{"formula": "glassy ZrSiO₄", "case": "Na at an interstitial site (Naᵢ), mean of the individual site values", "xc": "HSE06 hybrid DFT", "remark": "this method failed its lab check; a learned potential made the glass; the carrier often lies away from the defect", "ε(0/+) − Ev [eV]": 4.76, "Ec − ε(0/+) [eV]": 0.81}
{"formula": "Co₄Ge₅", "sg": "P4̄c2", "xc": "r2SCAN meta-GGA", "n(Co 3d) per atom summed over filled states": 8.0, "normalized first moment of the occupied Co 3d projected density of states about EF [eV]": -2.07, "n(Ge 4s) per atom summed over filled states": 1.5, "normalized first moment of the occupied Ge 4s projected density of states about EF [eV]": -8.90, "n(Ge 4p) per atom summed over filled states": 2.7, "normalized first moment of the occupied Ge 4p projected density of states about EF [eV]": -3.94}
{"formula": "In₂Se₂S", "sg": "I4₁md", "case": "self-trapped hole (STH)", "xc": "r²SCAN+rVV10", "polaron self-trapping energy [eV]": 0.06, "height of the level above the top of the valence band [eV]": 0.73, "energy cost of the lattice distortion [eV]": 0.67}
{"formula": "Sr2CrNbO6", "sg": "Fm-3m", "xc": "r²SCAN+U and HSE06", "remark": "has imaginary modes", "high-frequency relative permittivity": 4.70, "refraction index": 2.17, "refractive index anisotropy (Δn)": 0.000, "optical reflectivity at photon energies below Eg": 0.136, "electronic polarizability volume [Å³ per formula unit]": 16.2, "highest longitudinal-optic (LO) polar mode frequency [cm-1]": 800}
{"formula": "Ti5TaPt2", "sg": "P-4m2", "xc": "r2SCAN meta-GGA", "rigidity modulus [GPa]": 79.1, "tensile modulus [GPa]": 205, "Poisson's ratio": 0.30, "density ρ [g/cc]": 10.4, "bulk modulus [GPa]": 169, "universal elastic anisotropy (AU)": 0.09}
{"formula": "MoO3", "sg": "P-1", "measured": "MoO3 (rhombic, Pnma): density = 4.7 g/cm³", "xc": "r2SCAN meta-GGA", "rigidity modulus [GPa]": 33.9, "tensile modulus [GPa]": 77.1, "Poisson's ratio": 0.14, "density ρ [g/cc]": 4.47, "bulk modulus [GPa]": 28.1, "universal elastic anisotropy (AU)": 1.6}
{"formula": "Sr₃CrP₃", "sg": "Cmce", "xc": "r²SCAN+rVV10", "convex hull distance ΔE_hull [meV atom⁻¹]": 23, "cohesive energy [eV/atom]": 3.97, "density ρ [g/cc]": 3.66}
{"formula": "Sr2PdH4", "sg": "Pnma", "xc": "r2SCAN meta-GGA", "energy separation between the two highest valence bands [eV]": 0.08}